Simulation summary

* Al<sub>6</sub>Fe<sub>5</sub> (Immm, orthorhombic): r²SCAN total spin moment 0.00 μB per formula unit